Simulation summary

Calculations on ZnPdCoZr [F4̄3m, no. 216] with r²SCAN yield a Zn 3d electron count per atom (filled states) of 10 and a normalized first moment of the occupied Zn 3d projected density of states about EF of -7.09 eV.

With r²SCAN, we obtain for FeTaP₂ [Pnma, no. 62] a Ta 5d electron count per atom (filled states) of 4.2, a normalized first moment of the occupied Ta 5d projected density of states about EF of -3.64 eV, a Fe 3d electron count per atom (filled states) of 6.8, a normalized first moment of the occupied Fe 3d projected density of states about EF of -2.86 eV, a P 3p electron count per atom (filled states) of 3.6 and a normalized first moment of the occupied P 3p projected density of states about EF of -4.74 eV.

With r²SCAN, we obtain for AgNiLaSi₂ [P4/nmm, no. 129] a La 5d electron count per atom (filled states) of 2.4, a normalized first moment of the occupied La 5d projected density of states about EF of -2.77 eV, a La 4f electron count per atom (filled states) of 0.2, a normalized first moment of the occupied La 4f projected density of states about EF of -1.97 eV, a Ni 3d electron count per atom (filled states) of 8.8 and a normalized first moment of the occupied Ni 3d projected density of states about EF of -2.40 eV.

With r2SCAN+rVV10, we obtain for PuURb₂Se₄ [P2/m, no. 10] a Pu 5f electron count per atom (filled states) of 5.4, a normalized first moment of the occupied Pu 5f projected density of states about EF of -1.18 eV, a Se 4p electron count per atom (filled states) of 4.7 and a normalized first moment of the occupied Se 4p projected density of states about EF of -3.38 eV.